Simulation summary

Q: What does DFT-r2SCAN give for NiPdY6 (Pmc2_1)?
A: The density of states at the Fermi level is 0.82 per eV per atom.

Task: estimate the DFT-r2SCAN result for ZrPdPtIn (F-43m).
Answer: density of states at the Fermi level 0.58 per eV per atom

Task: estimate the DFT-r2SCAN result for Au5In2Pd (Pbam).
Answer: density of states at the Fermi level 0.34 per eV per atom

Q: What does DFT-r2SCAN give for IrLiMg2 (Fm-3m)?
A: The density of states at the Fermi level is 0.31 per eV per atom.

Q: What does DFT-r2SCAN give for PtAu (R-3m)?
A: The density of states at the Fermi level is 0.47 per eV per atom.

Task: estimate the DFT-r2SCAN result for C2CrTi (P6_3/mmc).
Answer: density of states at the Fermi level 0.082 per eV per atom

Q: What does DFT-r2SCAN give for ZrPd4Al3 (R-3m)?
A: The density of states at the Fermi level is 0.52 per eV per atom.

Q: What does DFT-r2SCAN give for ScPdAs (P21/m)?
A: The density of states at the Fermi level is 0.12 per eV per atom.